| crystal | symmetry | system | functional | remark | result |
|---|---|---|---|---|---|
| triclinic Cd$_{2}$GeTeSe$_{3}$ | No. 1 | - | r²SCAN+rVV10 | - | mean atomic volume 28.1 Å3/atom |
| tetragonal Si$_{3}$Ge(110) [diamond structure (100)] contacted by WC-type ZrTe(10-10) | - | - | r²SCAN+rVV10 with HSE06 band edges | this method failed a lab check: a barrier's change between two metals on one substrate | Schottky barrier Φ$_{n}$ 0.38 eV; Schottky barrier Φ$_{p}$ 0.45 eV |
| hexagonal Nd$_{3}$BeCrS$_{7}$ | No. 173 | - | DFT (r2SCAN) | - | mean atomic volume 21.4 Å3/atom |
| InGa3N4 | P-43m | holes | HSE06 + SOC | - | peak τ-scaled power factor σS²/τ at room temperature 24 ×10¹⁰ W/(m K² s); peak τ-scaled power factor σS²/τ at 600 K 64 ×10¹⁰ W/(m K² s); peak τ-scaled power factor σS²/τ at 900 K 100 ×10¹⁰ W/(m K² s) |
| tetragonal PrOBr | No. 129 | Se$_{\mathrm{Br}}$ | hybrid DFT (HSE06) | further charges may be stable; 4f levels left out | (2+/3+) CTL above the VBM 0.38 eV; (2+/3+) CTL below the CBM 5.15 eV; (0/2+) CTL above the VBM 0.70 eV; (0/2+) CTL below the CBM 4.83 eV; (-/0) CTL above the VBM 1.84 eV; (-/0) CTL below the CBM 3.69 eV |
| LaNi2Ga | R-3m | - | DFT (r2SCAN) | - | shear elastic modulus 31.5 GPa; Young's modulus of elasticity 84.7 GPa; Poisson's ratio (μ) 0.35; ρ 7.43 g/cm^3; bulk modulus under hydrostatic loading 91.2 GPa; universal elastic anisotropy index 1.6 |
| monoclinic Hf$_{2}$Ti$_{3}$TaN$_{6}$ | No. 12 | - | DFT (r2SCAN) | - | elastic stiffness constant C$_{11}$ 505 GPa; elastic stiffness constant C$_{12}$ 156 GPa; elastic stiffness constant C$_{13}$ 199 GPa; elastic stiffness constant C$_{22}$ 486 GPa; elastic stiffness constant C$_{23}$ 197 GPa; elastic stiffness constant C$_{33}$ 480 GPa |
| trigonal AcNiOsO$_{6}$ | No. 149 | - | r²SCAN+U | - | electric field gradient (EFG) V$_{zz}$ at nickel nuclei 0.81 ×10²¹ V/m²; Ni-site field-gradient asymmetry parameter 0.00; Ni quadrupolar coupling constant C$_{Q}$ (absolute value) 3.16 MHz; highest Ni NQR frequency 1.58 MHz; Ac-site field-gradient asymmetry parameter 0.00 |